[r2SCAN meta-GGA] Ag16Ca6N (Im-3m), (110)-oriented surface, top layer half a plane of Ag, then 4 Ag: surface energy = 0.89 J/m2
[r2SCAN meta-GGA] Y9LaSi8 (P21): distance between nearest silicon atoms = 2.45 angstrom, nearest-neighbour Y–Si distance = 2.85 angstrom, nearest-neighbour La–Si distance = 3.10 angstrom
[r2SCAN meta-GGA] Ni7Ge (Fm-3m), +2.4% biaxial strain in the (001) plane (remark: without LO-TO splitting): highest Γ-point phonon frequency = 299 1/cm
[r²SCAN+rVV10] CsRbSe (Pnma): E above hull = 0.0 meV/atom, cohesive energy (E_coh) = 2.75 eV per atom, density = 4.11 g/cm³
[r²SCAN+rVV10] CrTl4Se4 (C2/m): net magnetic moment μ = 0.28 μ_B/atom
[r2SCAN meta-GGA] Al4NiRu3 (Pmmm): density of electronic states g(E) within roughly 0.2 eV on either side of the Fermi level = 0.486 states/eV per atom
[r2SCAN meta-GGA] Co7H (R-3m): density = 8.89 g/cm³, cohesive energy (E_coh) = 4.39 eV per atom, DOS at EF = 0.76 per eV per atom
[HSE06+BSE] Tl2SrSe2O8 (R-3m): binding energy of the lowest Q = 0 exciton = 1.369 eV, energy of the first bright exciton = 5.026 eV, refractive index at λ = 589 nm from the Bethe–Salpeter equation = 2.017